Compound & Space group & Functional & Calculated smallest valence-to-conduction band separation at the same k-point [eV] \\
\hline
NaLiSi$_{2}$C$_{4}$ & #156 & DFT-HSE06 & 2.24 \\
Rb$_{2}$MnPdF$_{6}$ & #123 & r²SCAN+U & 1.79 \\